Computed values

crystal  space group  theory  volume [Å³/atom]
NaTl₂Rh₃F₁₂  No. 166  DFT (r2SCAN)  15.5